r2SCAN+U predicts that Ge$_3$MoO$_6$ (space group No. 148) has a maximum local magnetic moment of 1.67 Bohr magnetons, a magnetization of 0.00 T and an E(lowest non-FM order) − E(FM) of -408 meV per magnetic atom.
r²SCAN gives V$_2$Mn$_2$C$_3$ (space group No. 166) a maximum local magnetic moment of 2.16 Bohr magnetons, a magnetization of 0.00 T, a Fermi-level spin polarization magnitude of 0.00 % and an E(lowest non-FM order) − E(FM) of -30 meV per magnetic atom.